Pb4CdSe5 in I4/mmm was studied in revTPSS, where its onset of strong absorption (10 per μm) equals 1.520 eV, its reflectance at 589 nm equals 53.72 %, its refractive index at 589 nm equals 5.753, its extinction coefficient at 589 nm equals 2.029, its refractive index at 193 nm equals 1.182 and its extinction coefficient at 193 nm equals 1.591.

tetragonal Ge1 Pb4 S5 in I4, #79 was studied in r²SCAN, where its onset of strong absorption (10 per μm) equals 1.756 eV, its reflectance at 589 nm equals 43.62 %, its refractive index at 589 nm equals 4.696, its extinction coefficient at 589 nm equals 0.936, its refractive index at 193 nm equals 1.001 and its extinction coefficient at 193 nm equals 1.804.

orthorhombic Na2 O1 in Pnma, #62 was studied in GGA-PBEsol, where its onset of strong absorption (10 per μm) equals 2.787 eV, its reflectance at 589 nm equals 13.09 %, its refractive index at 589 nm equals 2.097, its extinction coefficient at 589 nm equals 0.243, its refractive index at 193 nm equals 1.495 and its extinction coefficient at 193 nm equals 0.854.

Within TASK, cubic Al1 H6 Li1 Rb2 in Fm-3m, #225 is found to have an onset of strong absorption (10 per μm) of 6.914 eV, a reflectance at 589 nm of 6.468 %, a refractive index at 589 nm of 1.682, an extinction coefficient at 589 nm of 0.000, a refractive index at 193 nm of 2.223 and an extinction coefficient at 193 nm of 0.011.